With r²SCAN, we obtain for Ta6Cu4Ga3 (space group P212121) a volume of the unit cell (Z = 4) of 773.2 Å³.
With r²SCAN, we obtain for ReFe4Ru7Ga4 (space group P-43m) a volume of the unit cell (Z = 1) of 211.5 Å³.
Calculations on La2AlRuO6 (space group P4/mmm) with MACE-MPA-0 (machine-learned potential) yield a volume of the unit cell (Z = 1) of 118.9 Å³ and a volume per atom of 11.89 Å³.
With r²SCAN+rVV10, we obtain for rubidium hydrosulfide (RbSH) (space group P21/m) a volume of the unit cell (6 atoms) of 153.6 Å³.
With PET-OMAD-S (machine-learned potential), we obtain for Ti2AuCu (space group P4mm) a volume of the unit cell of 60.44 Å³, a number of atoms in the cell of 4 and a volume per atom of 15.11 Å³.
With r²SCAN, we obtain for IrSb6O12 (space group R-3) a volume of the unit cell (hexagonal axes, Z = 3) of 906.3 Å³.
With r²SCAN+SOC, we obtain for NaCl-type tin monosulfide a volume of the unit cell of 195.6 Å³, a number of atoms in the cell of 8 and a volume per atom of 24.44 Å³.
With MACE-MPA-0 (machine-learned potential), we obtain for Ni4Pd (space group Immm) a volume of the unit cell of 118.9 Å³ and a number of atoms in the cell of 10.
With r²SCAN, we obtain for Ti3NiGa2N (space group Fd-3m) a volume of the unit cell (112 atoms) of 1429 Å³.
With r²SCAN, we obtain for BaZn3Al2 (space group Cmcm) a volume of the unit cell of 491.8 Å³ and a number of formula units Z of 4.
Calculations on zinc-blende ZnS with PBEsol yield a volume of the unit cell of 153.2 Å³ and a number of formula units Z of 4.
Calculations on PdSi4 (space group Ccce) with PET-OMAD-S (machine-learned potential) yield a volume of the unit cell (20 atoms) of 300.8 Å³.
With PBE+D3(BJ), we obtain for orthorhombic ZnSiN2 (space group Pna21) a volume of the unit cell (16 atoms) of 165.1 Å³ and a volume per atom of 10.32 Å³.
With PET-OMAD-S (machine-learned potential), we obtain for HfPd2Cu (space group Pmmn) a volume of the unit cell (Z = 2) of 120.3 Å³.
With PBE, we obtain for MgZn5O6 (space group P3m1) a volume of the unit cell of 148.4 Å³ and a number of atoms in the cell of 12.
With r²SCAN, we obtain for zinc oxide (ZnO) (space group P63mc) a volume of the unit cell (8 atoms) of 94.80 Å³.
Calculations on Al4TeSeS2 (space group P3m1) with PBE+D3(BJ) yield a volume of the unit cell of 194.3 Å³ and a number of formula units Z of 1.
With r²SCAN, we obtain for Li3ScSb2 (space group P-3m1) a volume of the unit cell (6 atoms) of 118.6 Å³.
Calculations on CrF3·3H2O (space group R3m) with r²SCAN+U+rVV10 yield a volume of the unit cell (hexagonal axes, Z = 3) of 338.9 Å³.
With r²SCAN+U, we obtain for K2MnSnF6 (space group R-3) a volume of the unit cell (hexagonal axes, 30 atoms) of 501.3 Å³.
Calculations on tetragonal RbO2 (space group I4/mmm) with PBE yield a volume of the unit cell (Z = 2) of 124.0 Å³ and a volume per atom of 20.66 Å³.
With LDA, we obtain for WC-type molybdenum monocarbide a volume of the unit cell (2 atoms) of 20.01 Å³.
With PET-OMat-S (machine-learned potential), we obtain for cesium tin(IV) iodide (Cs2SnI6) (space group Fm-3m) a volume of the unit cell of 1753 Å³ and a number of atoms in the cell of 36.
With r²SCAN, we obtain for arsenic pentaselenide (As2Se5) (space group Fdd2) a volume of the unit cell of 1865 Å³, a number of formula units Z of 8 and a volume per atom of 33.30 Å³.